Computed values

Task: estimate the HSE03 result for ScAl2 (P6/mmm).
Answer: unit-cell volume 54.76 Å³ and number of atoms in the cell 3

Q: What does r²SCAN+rVV10 give for Be3Ga7AlI16 (P1)?
A: The unit-cell volume is 955.0 Å³ and the number of atoms in the cell is 27.

Task: estimate the r2SCAN result for thallium(I) nitrate-III (Pnma).
Answer: unit-cell volume 602.4 Å³ and number of atoms in the cell 40

Task: estimate the r2SCAN result for CaMnGeO5 (C2/c).
Answer: unit-cell volume 364.2 Å³ and number of atoms in the cell 32